At the DFT (r2SCAN) level, MgGa2TeO6 [C2/c] shows a vibrational entropy (50 K) of 11 J/(mol K), a vibrational entropy (100 K) of 44 J/(mol K), a vibrational entropy (200 K) of 121 J/(mol K), a vibrational entropy (298 K) of 188 J/(mol K), a vibrational entropy (600 K) of 336 J/(mol K) and a vibrational entropy (1000 K) of 457 J/(mol K). According to DFT (r2SCAN), Bi4 Ca1 O9 [P2/c, No. 13] has a vibrational entropy (50 K) of 39 J/(mol K), a vibrational entropy (100 K) of 111 J/(mol K), a vibrational entropy (200 K) of 245 J/(mol K), a vibrational entropy (298 K) of 351 J/(mol K), a vibrational entropy (600 K) of 571 J/(mol K) and a vibrational entropy (1000 K) of 743 J/(mol K).